r2SCAN+D3(BJ) predicts that BiSbTe₂Br₂ [Pm] has a volume of the conventional unit cell of 210.5 Å³ and a number of atoms in the cell of 6. r2SCAN meta-GGA predicts that Y3Cu4Ag2 [C2/m] has a volume of the conventional unit cell of 349.7 Å³ and a number of formula units Z of 2. r2SCAN meta-GGA predicts that FrLiZnPo₂ [I4̄m2] has a volume of the conventional unit cell (10 atoms) of 348.5 Å³ and a volume per atom of 34.85 Å³. r2SCAN meta-GGA gives Na₅VO₄F₂ [P2₁] a volume of the conventional unit cell of 345.4 Å³ and a number of atoms in the cell of 24. r2SCAN meta-GGA gives TmZn₃ [Pnma] a volume of the conventional unit cell of 277.6 Å³ and a number of atoms in the cell of 16. MACE-MPA-0 (machine-learned potential) gives Bi₂O₅ [Cmmm] a volume of the conventional unit cell of 250.9 Å³ and a number of atoms in the cell of 14. HSE06 hybrid DFT predicts that La4Rh4PbSi3 [I4mm] has a volume of the conventional unit cell (Z = 2) of 549.6 Å³. r2SCAN meta-GGA predicts that LiBaAs₃P₄ [P1̄] has a volume of the conventional unit cell (Z = 2) of 481.5 Å³ and a volume per atom of 26.75 Å³. DFT (PBEsol) predicts that TiFe₂Co₂Ni₇ [P4̄m2] has a volume of the conventional unit cell of 130.4 Å³ and a number of atoms in the cell of 12. r2SCAN meta-GGA predicts that In7P6Sb [R3m] has a volume of the conventional unit cell (hexagonal axes) of 1134 Å³ and a number of formula units Z of 3. DFT (PBE) gives Si₃GeC₄ [Pm3̄m] a volume of the conventional unit cell (8 atoms) of 71.39 Å³ and a volume per atom of 8.924 Å³. SevenNet-0 (machine-learned potential) gives In3Al2BAs6 [Cm] a volume of the conventional unit cell of 586.3 Å³, a number of atoms in the cell of 24 and a volume per atom of 24.43 Å³.